DFT results

[r2SCAN meta-GGA] Sc3NiIr2Al3 in #189: reflectance (450 nm) = 58 %, reflectance (550 nm) = 53 %, reflectance (633 nm) = 56 %, reflectance (650 nm) = 58 %
[r2SCAN meta-GGA] Cu3S2 in #8: reflectance (450 nm) = 16 %, reflectance (550 nm) = 17 %, reflectance (633 nm) = 10 %, reflectance (650 nm) = 8 %